DFT results

* Co15Al4 (P4/mmm): EAM (force field) unit-cell volume (19 atoms) 200.4 Å³, volume per atom 10.55 Å³
* Sr2Pd (I4/mcm): DFT (r2SCAN) unit-cell volume 403.8 Å³, number of formula units Z 4, volume per atom 33.65 Å³
* Sr2Ru4GaGeAs2 (Amm2): DFT-PBEsol (remark: doubtful: it relaxed to a cell whose proportions differ from the given one's by over 8%) unit-cell volume 374.3 Å³, number of formula units Z 2, volume per atom 18.71 Å³
* Y5Zn (P4/mmm): DFT-PBEsol unit-cell volume (Z = 1) 167.6 Å³